Calculated properties

Calculations on Ag2CoPdF6 (space group P-1) with r²SCAN+U yield a Neel temperature of 5.9 K, a mean field temperature of 7.9 K, a Curie Weiss temperature of 5.4 K, a magnon bandwidth of 2.5 meV, a fastest magnon speed of 0.46 km/s and a slowest magnon speed of 0.16 km/s.

With r²SCAN, we obtain for IrAlO₄ (space group #65) a Neel temperature of 209 K, a mean field temperature of 353 K, a Curie Weiss temperature of -519 K, a magnon bandwidth of 136 meV, a fastest magnon speed of 63 km/s and a slowest magnon speed of 33 km/s.

Calculations on CrNbO4 (space group Pbcn) with r²SCAN yield a Neel temperature of 31 K, a mean field temperature of 191 K and a Curie Weiss temperature of -194 K.

As measured, CoBaF4 (Cmc21) has a Néel temperature of 69.6 K (neutron diffraction). Calculations on CoBaF₄ (space group #9) with r²SCAN+U yield a Neel temperature of 33 K, a mean field temperature of 83 K, a Curie Weiss temperature of -85 K, a magnon bandwidth of 14 meV and a fastest magnon speed of 7.2 km/s.